Computed values

CaZnGe (space group Pnma) by DFT-r2SCAN → mean atomic volume 20.3 Å^3/atom
MgAl6O10 (space group Cm) by r²SCAN+SOC → spin splitting of the valence band 0.00 meV, spin splitting of the conduction band 0.00 meV
Cu2Sc2Ge4O13 (space group P21/m), at 600 K by DFT-r2SCAN → phonon thermal conductivity in the a direction inside one 100 nm grain 1.5 W/(m K), b-axis lattice thermal conductivity of a single 100 nm grain 1.6 W/(m K), c-axis κph within one 100 nm crystallite 2.3 W/(m K)
Sn2TeI2 (space group R-3m) by r²SCAN+rVV10 → E_exf per unit area 13.2 meV/Å^2, exfoliation energy 46 meV atom⁻¹, monolayer E_vac − E_VBM 5.42 eV, electron affinity EEA of the free-standing monolayer 4.12 eV
Ca2PtSi2 (space group C2/m), u: 3.0, double counting: fixed, bands: r2scan, kelvin: 600 by r²SCAN+DMFT at 600 K with U = 3 eV and a fixed double counting → spectral weight on magnetic ions normalised to the total at the poorer edge of the DMFT energy gap, assigned 0 if there is no gap or a broad band sets it 0.00 %
calcium indium oxide (space group Fd-3m), electrons as charge carriers by HSE06+SOC → Seebeck coefficient at 300 K and a carrier concentration of 1e+18 cm⁻³ -348 μV K⁻¹, Seebeck coefficient at 300 K and a carrier concentration of 1e+19 cm⁻³ -163 μV K⁻¹, Seebeck coefficient at 300 K and a carrier concentration of 1e+20 cm⁻³ -46 μV K⁻¹
SrPdSn2 (space group Cmcm), Mössbauer signal from 119Sn nuclei by DFT-r2SCAN → Sn IS vs. CaSnO3 or SnO2 2.12 mm/s, electric quadrupole splitting at the tin nucleus -0.97 mm/s, EFG Vzz (Sn) 11.4 ×10²¹ V/m², asymmetry parameter η of the Sn EFG tensor 0.37
TlIn5S7 (space group P2_1/m) by r²SCAN+SOC → Eg (r2SCAN+SOC) 0.95 eV